Simulation summary

RhIn5 (space group I4/mcm), Pb substituting for In (10-fold site), 1 in 20 | r2SCAN+rVV10 (remark: doubtful) | density of states within about 0.4 eV of the Fermi level 0.370 states/eV per atom